Simulation summary

Calculations on ThPtGe (thorium platinum germanide) [P6₃/mmc, no. 194] with r²SCAN yield a net moment of 0.00 μB/formula unit.
Calculations on FeGeO₃ [P1̄, no. 2] with r²SCAN yield a total spin moment per formula unit of 0.00 μB.
Calculations on CaSrRu₂O₆ (calcium strontium ruthenium oxide) [Amm2, no. 38] with LDA yield a net moment per formula unit of 0.00 μB.
With r²SCAN, we obtain for the W-Re-Ni compound WReNi₂ [Pmmn, no. 59] a magnetic moment of 0.00 μB per formula unit.
Calculations on LaCuSiTe4 [P2/c] with r2SCAN+rVV10 yield a total spin moment per formula unit of 0.00 μB.
With r2SCAN+rVV10, we obtain for Cs2SrCaCl6 [Fm-3m] a net magnetic moment of 0.00 μB per formula unit.
With OFR2, we obtain for C15 CaNi2 [Fd-3m] a total spin moment of 0.00 μB per formula unit.
With HSE06, we obtain for MnFePd2 [I4/mmm] (remark: not the ground state) a M_tot of 8.45 μB per formula unit.